DFT results

BaSr3Ge2 (Pmc2_1, no. 26), at 300 kelvin
functional: r2SCAN meta-GGA
lattice thermal conductivity: 0.88 W/(m K)
isotopically pure lattice thermal conductivity: 0.89 W/(m K)
lattice thermal conductivity in 100 nm grains: 0.75 W/(m K)
lattice thermal diffusivity: 0.76 mm²/s
isochoric heat capacity: 1.16 MJ/(m³ K)
heat capacity weighted anharmonic linewidth percent of frequency: 2.8